Q: What does r2SCAN meta-GGA give for Ba3Au4Sn2 (C2/m)?
A: The cell volume (18 atoms) is 555.8 Å³ and the volume per atom is 30.88 Å³.

Task: estimate the HSE12+SOC result for ordered In0.25Ga0.75P0.25Sb0.75 (P3m1).
Answer: cell volume (8 atoms) 223.9 Å³

Q: What does PBE+D3(BJ) give for Ru3Rh (Pm-3m)?
A: The cell volume (4 atoms) is 54.07 Å³ and the volume per atom is 13.52 Å³.

Task: estimate the optB86b-vdW result for Ge3As2 (R-3m).
Answer: cell volume (hexagonal axes, 15 atoms) 303.4 Å³ and volume per atom 20.23 Å³

Q: What does HSE12 give for VFeSb (P63/mmc) (remark: doubtful)?
A: The cell volume is 108.1 Å³, the number of formula units Z is 2 and the volume per atom is 18.02 Å³.

Q: What does r²SCAN+SOC give for Ba2Cd2Au4LiZn (C222)?
A: The cell volume (Z = 2) is 489.2 Å³ and the volume per atom is 24.46 Å³.

Q: What does r2SCAN meta-GGA give for CsIF (I4/mmm)?
A: The cell volume (12 atoms) is 413.2 Å³ and the volume per atom is 34.44 Å³.

Q: What does PET-OMAD-S (machine-learned potential) give for NbWHf2Ge8 (Pmmm)?
A: The cell volume (Z = 1) is 196.3 Å³.

Q: What does r²SCAN+rVV10 give for PbTaCSn (R3m)?
A: The cell volume (hexagonal axes, 24 atoms) is 512.2 Å³.

Task: estimate the PET-OMat-S (machine-learned potential) result for YTa2Rh3 (P4/mmm).
Answer: cell volume 107.7 Å³, number of formula units Z 1 and volume per atom 17.95 Å³

Q: What does DFT (PBEsol) give for ZrNb3C4 (R-3m)?
A: The cell volume (hexagonal axes, 24 atoms) is 273.5 Å³.

Q: What does MACE-MPA-0 (machine-learned potential) give for AlInGa2O6 (R3)?
A: The cell volume (hexagonal axes, 30 atoms) is 310.4 Å³.

Task: estimate the r2SCAN meta-GGA result for Ba3In2Sn2 (P42/mnm).
Answer: cell volume (28 atoms) 1105 Å³ and volume per atom 39.47 Å³

Task: estimate the r2SCAN meta-GGA result for La2N (R-3m).
Answer: cell volume (hexagonal axes) 239.5 Å³ and number of atoms in the cell 9

Task: estimate the r2SCAN meta-GGA result for Ni2H (Pnnm).
Answer: cell volume (6 atoms) 46.08 Å³

Task: estimate the vdW-DF-C09 result for W2S5O (I4/mmm).
Answer: cell volume (16 atoms) 365.7 Å³

Task: estimate the DFT-LDA result for MgAgSb (P63mc).
Answer: cell volume (6 atoms) 128.3 Å³

Task: estimate the r2SCAN meta-GGA result for Cu3AsSeS3 (Amm2).
Answer: cell volume 604.4 Å³ and number of atoms in the cell 32

Task: estimate the r²SCAN+rVV10 result for Na2CuIn3Hf3S12 (P-1).
Answer: cell volume 911.8 Å³ and number of formula units Z 2

Task: estimate the r2SCAN meta-GGA result for NaGaSbH (P3m1).
Answer: cell volume (4 atoms) 86.29 Å³

Task: estimate the r²SCAN+rVV10 result for AgTi3Te6 (P-31m).
Answer: cell volume 267.2 Å³ and number of formula units Z 1

Q: What does r²SCAN+rVV10 give for Ge3Te2Cl2 (R-3m)?
A: The cell volume (hexagonal axes) is 545.8 Å³, the number of atoms in the cell is 21 and the volume per atom is 25.99 Å³.

Task: estimate the r2SCAN meta-GGA result for TiWAl6 (Cmmm).
Answer: cell volume (16 atoms) 241.4 Å³

Task: estimate the MACE-MPA-0 (machine-learned potential) result for InGa6P7 (R3m).
Answer: cell volume (hexagonal axes) 911.7 Å³, number of atoms in the cell 42 and volume per atom 21.71 Å³